Computed values

r2SCAN+SOC gives tau-Zr2Co21B6 an orbital moment of Zr for a-axis magnetisation of -0.008 μ_B.
r2SCAN+SOC predicts that intermetallic Sc2ZrCo9 (R-3m) has an orbital moment of Zr for a-axis magnetisation of -0.020 μ_B.
r2SCAN+SOC gives the iron cobalt silicide Fe14CoSi (Cmmm) an orbital contribution to the Co magnetic moment with spins oriented along the c axis of 0.065 μ_B and an orbital moment of Co for a-axis magnetisation of 0.065 μ_B.
r2SCAN+SOC predicts that intermetallic V2AuAl (I4/mmm) has an orbital contribution to the V magnetic moment with spins oriented along the c axis of -0.023 μ_B and an orbital moment of V for a-axis magnetisation of -0.019 μ_B.
r2SCAN+SOC gives the niobium nickel silicide NbNiSi2 (P4/nmm) an orbital contribution to the Ni magnetic moment with spins oriented along the c axis of 0.028 μ_B and an orbital moment of Nb for a-axis magnetisation of 0.000 μ_B.
r2SCAN+SOC predicts that intermetallic WCrIr6 (P4/mmm) has an orbital contribution to the W magnetic moment with spins oriented along the c axis of -0.014 μ_B, an orbital contribution to the Cr magnetic moment with spins oriented along the c axis of 0.067 μ_B, an orbital moment of W for a-axis magnetisation of -0.026 μ_B and an orbital moment of Cr for a-axis magnetisation of 0.062 μ_B.
r2SCAN+SOC predicts that MnH2Se2 (C2/m) has a Mn orbital moment for magnetization along [0.04 0 1] of 0.028 μ_B and a Mn orbital magnetic moment (spin quantization axis along b) of 0.024 μ_B.
r2SCAN+SOC predicts that intermetallic ScMnNi (Imma) has an orbital moment of Sc for a-axis magnetisation of -0.004 μ_B, an orbital moment of Ni for a-axis magnetisation of 0.027 μ_B, a Sc orbital magnetic moment (spin quantization axis along b) of -0.003 μ_B and a Ni orbital magnetic moment (spin quantization axis along b) of 0.030 μ_B.
r2SCAN+SOC predicts that intermetallic CoNiIr2 (C2/m) has a Co orbital moment for magnetization along [301] of 0.103 μ_B and a Ni orbital moment for magnetization along [301] of 0.054 μ_B.
r2SCAN+SOC gives the cobalt nickel platinum nitride Co2NiPtN (P4/mmm) a Pt orbital moment for magnetization along [110] of 0.109 μ_B and a N orbital moment for magnetization along [110] of 0.002 μ_B.
r2SCAN+SOC predicts that the cesium europium chloride Cs2EuCl4 (I4/mmm) has an orbital moment of Eu for a-axis magnetisation of -0.010 μ_B.
r2SCAN+SOC predicts that the yttrium iron rhodium boride Y2FeRh5B2 (P4/mbm) has an orbital contribution to the Y magnetic moment with spins oriented along the c axis of -0.001 μ_B.